- L10 TiRh: vdW-DF2 volume of the unit cell 31.90 Å³, number of formula units Z 1
- BaCaAgAu (space group No. 38): r²SCAN unit cell volume 244.2 Å³, number of formula units Z 2
- Zr6Zn2P (space group No. 189): GGA-PBEsol cell volume V (Z = 1) 172.8 Å³
- LaPt2Al (space group No. 62): r²SCAN unit cell volume (16 atoms) 332.6 Å³, volume per atom 20.79 Å³
- Ge5C (space group No. 119): PET-OMAD-S (machine-learned potential) volume of the unit cell (12 atoms) 224.3 Å³
- MgLaCd2 (space group No. 225): r²SCAN cell volume V 408.9 Å³, number of atoms in the cell 16
- ScGaTi2Ta2O12 (space group No. 35): r²SCAN cell volume V 396.4 Å³, number of formula units Z 2
- Ba3BiSc2O9 (space group No. 164): r²SCAN cell volume V 220.7 Å³, number of formula units Z 1